Computed values

Compound	Symmetry	Method	Computed band gap [eV]	expt.
CuFeS2	I-42d	r2SCANh	1.3	band gap = 0.53 eV (chalcopyrite)